{"compound": "CsK2Ga9", "space_group": "No. 119", "method": "DFT (r2SCAN)", "main component Vzz of the EFG tensor at Cs [×10²¹ V/m²]": -7.00, "asymmetry parameter η of the Cs EFG tensor": 0.00, "magnitude of the Cs quadrupole coupling constant [MHz]": 0.581, "highest nuclear quadrupole resonance frequency of cesium [MHz]": 0.124, "main component Vzz of the EFG tensor at K [×10²¹ V/m²]": -1.63, "asymmetry parameter η of the K EFG tensor": 0.28}
{"compound": "CsSrAsS4", "space_group": "No. 11", "method": "r2SCAN+rVV10", "magnitude of the Sr quadrupole coupling constant [MHz]": 25.0, "highest nuclear quadrupole resonance frequency of strontium [MHz]": 3.96, "main component Vzz of the EFG tensor at As [×10²¹ V/m²]": 1.13, "asymmetry parameter η of the As EFG tensor": 0.37, "magnitude of the As quadrupole coupling constant [MHz]": 8.53, "highest nuclear quadrupole resonance frequency of arsenic [MHz]": 4.36}
{"compound": "TiB(001)/Cu(110), fit 4", "method": "r2SCAN+rVV10", "work of separation (WoS) [J/m2]": 3.96, "closest atomic contact across the interface [Å]": 2.04, "Φ(TiB) − Φ(Cu) [eV]": -0.640}
{"compound": "PdP2", "space_group": "Pa-3", "system": "at 300 K", "method": "DFT (r2SCAN)", "lattice component of thermal conductivity (κl) [W/(m K)]": 44, "lattice thermal conductivity without isotope scattering [W/(m K)]": 47, "lattice thermal conductivity κL for 100 nm grains [W/(m K)]": 17, "phonon thermal diffusivity [mm²/s]": 20, "ρc_v [MJ/(m³ K)]": 2.22, "heat-capacity-weighted anharmonic linewidth-to-frequency ratio in percent": 0.26}
{"compound": "Fr2CuInCl6", "space_group": "No. 225", "method": "hybrid DFT (HSE06)", "calculated Eg (direct) [eV]": 1.23, "calculated band gap in the presence of spin-orbit coupling [eV]": 1.22, "calculated min. direct gap (incl. SOC) [eV]": 1.22}
{"compound": "PtAg3", "space_group": "No. 221", "method": "DFT (r2SCAN)", "ε2^inter(0.5 eV)": 14, "ε2^inter(0.75 eV)": 15, "ε2^inter(1 eV)": 9.9, "ε2^inter(1.25 eV)": 10, "ε2^inter(1.5 eV)": 15, "ε2^inter(2 eV)": 12}
{"compound": "ordered Mg0.5Zn0.5S", "space_group": "No. 160", "method": "DFT (r2SCAN)", "single-crystal elastic constant C11 [GPa]": 111, "single-crystal elastic constant C12 [GPa]": 48.9, "single-crystal elastic constant C13 [GPa]": 41.9, "single-crystal elastic constant C33 [GPa]": 122, "single-crystal elastic constant C44 [GPa]": 21.6, "single-crystal elastic constant C14 [GPa]": -10.2}
{"compound": "P6/mmm YCu5(10-10) on Pmc21 AlGaN2(100) [wurtzite (11-20)], fit 4", "method": "r2SCAN+rVV10", "closest atomic contact across the interface [Å]": 2.02, "interface dipole [eV]": -1.22}
{"compound": "NiTi", "space_group": "P21/m", "system": "+1.2% shear strain between [100] and [010]", "method": "hybrid DFT (HSE06)", "lowest optical phonon frequency at Γ (imaginary shown as negative) [cm⁻¹]": 162.2}
{"compound": "Sc3SeS2", "space_group": "No. 164", "method": "r2SCAN, from the optical spectrum", "free-carrier plasma energy [eV]": 4.90}
{"compound": "La5C2Cl9", "space_group": "No. 2", "method": "r2SCAN shifted to the HSE06 gap", "static refractive index n(0)": 2.21, "electronic contribution to the dielectric constant": 4.91, "real refractive index (589 nm)": 2.47, "static electronic birefringence": 0.216, "birefringence at a wavelength of 589 nm": 0.458, "direct optical absorption onset E_onset at 1 μm⁻¹ [eV]": 2.44}
{"compound": "LiGaAl2As2Se2", "space_group": "Pmc21", "method": "AMSET (on r2SCAN's bands)", "μn in the cell [cm2/V·s]": 161.5, "hole mobility in the cell [cm2/V·s]": 146.0}